tetragonal AlPd$_{5}$Si in P4/mmm, no. 123 | r²SCAN | EPC constant λ: 0.27 | relative contribution of the three lowest phonon branches to λ: 49 % | superconducting critical temperature T$_{c}$: 0.00 K | anisotropic superconducting transition temperature: 0.00 K | renormalized Sommerfeld coefficient γ$_{0}$(1 + λ$_{ep}$): 5.4 mJ/(K² mol of formula units) | DOS at E$_{F}$ summed over both spin channels: 0.25 per eV per atom
hexagonal As$_{3}$Pd$_{6}$Sr$_{2}$ in P-62m, no. 189 | r²SCAN | EPC constant λ: 0.15 | relative contribution of the three lowest phonon branches to λ: 21 % | superconducting critical temperature T$_{c}$: 0.00 K | anisotropic superconducting transition temperature: 0.00 K | renormalized Sommerfeld coefficient γ$_{0}$(1 + λ$_{ep}$): 6.6 mJ/(K² mol of formula units) | DOS at E$_{F}$ summed over both spin channels: 0.22 per eV per atom
TiTe2 in R-3m | PBEsol+SOC | EPC constant λ: 0.45 | relative contribution of the three lowest phonon branches to λ: 33 % | superconducting critical temperature T$_{c}$: 0.48 K | anisotropic superconducting transition temperature: 0.58 K | McMillan T$_{c}$: 0.60 K | T$_{c}$^AD: 0.61 K
L12 Ir$_{3}$Ta in Pm-3m, no. 221 | r²SCAN | EPC constant λ: 0.21 | relative contribution of the three lowest phonon branches to λ: 18 % | superconducting critical temperature T$_{c}$: 0.00 K | anisotropic superconducting transition temperature: 0.00 K | renormalized Sommerfeld coefficient γ$_{0}$(1 + λ$_{ep}$): 3.0 mJ/(K² mol of formula units) | DOS at E$_{F}$ summed over both spin channels: 0.27 per eV per atom
SrGaSn in P63/mmc | PBEsol+SOC | EPC constant λ: 0.19 | relative contribution of the three lowest phonon branches to λ: 26 % | superconducting critical temperature T$_{c}$: 0.00 K | anisotropic superconducting transition temperature: 0.00 K | renormalized Sommerfeld coefficient γ$_{0}$(1 + λ$_{ep}$): 1.5 mJ/(K² mol of formula units) | DOS at E$_{F}$ summed over both spin channels: 0.18 per eV per atom
NbW6Mo in P4/mmm | r²SCAN | EPC constant λ: 0.21 | relative contribution of the three lowest phonon branches to λ: 14 % | superconducting critical temperature T$_{c}$: 0.00 K | anisotropic superconducting transition temperature: 0.00 K | renormalized Sommerfeld coefficient γ$_{0}$(1 + λ$_{ep}$): 8.0 mJ/(K² mol of formula units) | DOS at E$_{F}$ summed over both spin channels: 0.35 per eV per atom
cubic AgCu$_{4}$Ho in F-43m, no. 216 | r²SCAN | EPC constant λ: 0.32 | relative contribution of the three lowest phonon branches to λ: 22 % | superconducting critical temperature T$_{c}$ in the absence of 4f moments: 0.00 K | anisotropic superconducting T$_{c}$ neglecting 4f magnetic moments: 0.00 K | renormalized Sommerfeld coefficient γ$_{0}$(1 + λ$_{ep}$): 11 mJ/(K² mol of formula units) | DOS at E$_{F}$ summed over both spin channels: 0.59 per eV per atom
trigonal Ga$_{2}$Mn$_{2}$Si in P-3m1, no. 164 | GGA-PBEsol | electron-phonon coupling strength in the minority spin channel: 0.50 | electron–phonon transport coupling constant λ$_{tr}$ for minority-spin carriers: 0.50